| crystal | space group | functional | mean free path of electrons at 300 K in r2SCAN [nm] |
|---|---|---|---|
| rhombohedral Li$_2$AgGa$_2$ | R$\bar{3}$m | phonons alone in r2SCAN, at 300 K | 12.4 |